Calculated properties

Formula	Space group	Theory	Remark	Result
Nb2MoGaN	No. 63	r2SCAN meta-GGA	-	unit cell volume 283.2 Å³; number of atoms in the cell 20
TlHgO2Cl	No. 12	HSE06 hybrid DFT	-	volume of the unit cell (20 atoms) 389.6 Å³; volume per atom 19.48 Å³
BaPbTi2O6	No. 25	SevenNet-l3i5 (machine-learned potential)	doubtful: it relaxed to a cell whose proportions differ from the given one's by over 8%	volume of the conventional unit cell 141.7 Å³; number of formula units Z 1
WMoO3	No. 161	r2SCAN+U	-	volume of the conventional unit cell (hexagonal axes, 30 atoms) 359.7 Å³
Na2MgHfS4	P2/m	r2SCAN meta-GGA	-	volume of the conventional unit cell 159.4 Å³; number of formula units Z 1; volume per atom 19.93 Å³
BiPb2TaO6	No. 12	r2SCAN meta-GGA	-	unit cell volume (20 atoms) 301.4 Å³
TiZrSb	No. 139	r2SCAN+SOC	-	cell volume (12 atoms) 252.1 Å³
Au3Cd	Fm-3m	TPSS	-	cell volume (16 atoms) 289.8 Å³; volume per atom 18.11 Å³